Within DFT-r2SCAN, SnZnK2Se4 (I-42m) is found to have a total spin moment per formula unit of 0.00 μB.

Within DFT-PBE, In4Cd3Y (P4/mmm) is found to have a total spin moment per formula unit of 0.00 μB.

Within DFT-PBEsol, Fe2AsTe (P63/mmc) (remark: another spin order may be lower) is found to have a total spin moment per formula unit of 2.09 μB.

Within DFT-r2SCAN, AgCuZnCl4 (I-4) is found to have a total spin moment per formula unit of 0.00 μB.

V3MoSiB4 (Pmmn) was studied in DFT-PBE, where its total spin moment per formula unit equals 0.00 μB.

Co19Si8B4 (C2) was studied in DFT-r2SCAN, where its total spin moment per formula unit equals 16.04 μB.

Within DFT-r2SCAN, InGeO2 (R3m) is found to have a total spin moment per formula unit of 0.00 μB.

ZnCoFe (P3m1) was studied in SOGGA11 (remark: another spin order may be lower), where its total spin moment per formula unit equals 3.13 μB.

Fe2MoTi (P4/mmm) was studied in DFT (LDA) (remark: another spin order may be lower), where its total spin moment per formula unit equals 1.61 μB.

W3VS6Se2 (P3m1) was studied in DFT-r2SCAN (remark: another spin order may be lower), where its total spin moment per formula unit equals 0.91 μB.

Within rVV10, L10 PtFe (P4/mmm) is found to have a total spin moment per formula unit of 3.25 μB.

Within DFT-r2SCAN, GaAsO4 (I41md) is found to have a total spin moment per formula unit of 0.00 μB.

Within r²SCAN+rVV10, Ho2S3O12 (P2/c) (remark: 4f moments left out) is found to have a total spin moment per formula unit of 0.00 μB.

Within DFT-r2SCAN, V2ZnS4 (Ima2) is found to have a total spin moment per formula unit of 4.00 μB.

Sn3Ni12Te2 (Cmmm) was studied in DFT-r2SCAN, where its total spin moment per formula unit equals 0.00 μB.

VBiO3 (R3m) was studied in DFT-r2SCAN (remark: another spin order may be lower), where its total spin moment per formula unit equals 2.0 μB.